We ran HSE06, with the vacuum from r²SCAN+rVV10 on the (0001) surface plane of GaInS3 in P-3m1, trigonal and found that its ionization energy of the lowest-energy surface (HSE06) is 5.68 eV and its E_vac − E_C (HSE06) is 3.99 eV. We ran HSE06, with the vacuum from r²SCAN+rVV10 on the (1 1 0) surface plane of TaTl3Te4 in I-43m, cubic and found that its ionization energy of the lowest-energy surface (HSE06) is 5.20 eV and its E_vac − E_C (HSE06) is 3.25 eV.